Formula	Symmetry	Functional	Result
Ba2KBrO6	Fm-3m, no. 225	DFT (r2SCAN)	volume of the conventional unit cell (Z = 4) 601.2 Å³; volume per atom 15.03 Å³
BiGaCdTe	R3m, no. 160	DFT (PBEsol)	volume of the unit cell (hexagonal axes, 12 atoms) 394.8 Å³; volume per atom 32.90 Å³
NiHo2BaO5	Immm, no. 71	DFT (r2SCAN)	unit cell volume 241.4 Å³; number of formula units Z 2; volume per atom 13.41 Å³
Th2(CN2)N2	P-3m1	DFT (r2SCAN)	unit cell volume 114.8 Å³; number of formula units Z 1